We ran r2SCAN on Al₃CaGe (I4mm, no. 107) and found that its average partial charge on calcium by Bader partitioning is 1.38 e, its average partial charge on aluminum by Bader partitioning is 0.33 e and its average partial charge on germanium by Bader partitioning is -2.37 e. We ran r2SCAN on MgScLa₂ (P4/mmm, no. 123) and found that its average partial charge on lanthanum by Bader partitioning is 0.40 e, its average partial charge on scandium by Bader partitioning is -0.42 e and its average partial charge on magnesium by Bader partitioning is -0.38 e. We ran r2SCAN on Al₅NbHf₆ (Cmmm, no. 65) and found that its average partial charge on hafnium by Bader partitioning is 0.65 e, its average partial charge on niobium by Bader partitioning is -0.51 e and its average partial charge on aluminum by Bader partitioning is -0.67 e. When PaAlBaO₅ (C2/c, no. 15) is calculated with r2SCAN, the average partial charge on barium by Bader partitioning is 1.62 e, the average partial charge on aluminum by Bader partitioning is 2.55 e, the average partial charge on protactinium by Bader partitioning is 2.99 e and the average partial charge on oxygen by Bader partitioning is -1.43 e. We ran r2SCAN on V4RuIr3 (Pmc21) and found that its average partial charge on vanadium by Bader partitioning is 1.19 e, its average partial charge on ruthenium by Bader partitioning is -0.79 e and its average partial charge on iridium by Bader partitioning is -1.33 e. We ran r2SCAN on CoCrY₂Si₂C (Cm, no. 8) and found that its average partial charge on yttrium by Bader partitioning is 1.72 e, its average partial charge on chromium by Bader partitioning is 0.51 e, its average partial charge on cobalt by Bader partitioning is -0.42 e, its average partial charge on silicon by Bader partitioning is -0.96 e and its average partial charge on carbon by Bader partitioning is -1.59 e. We ran r2SCAN on Ti₄ON₃ (Pm3̄m, no. 221) and found that its average partial charge on titanium by Bader partitioning is 1.78 e, its average partial charge on oxygen by Bader partitioning is -1.49 e and its average partial charge on nitrogen by Bader partitioning is -1.88 e. When Yb3InC (Pm-3m) is calculated with r2SCAN, the average partial charge on ytterbium by Bader partitioning is 1.36 e, the average partial charge on indium by Bader partitioning is -1.95 e and the average partial charge on carbon by Bader partitioning is -2.12 e.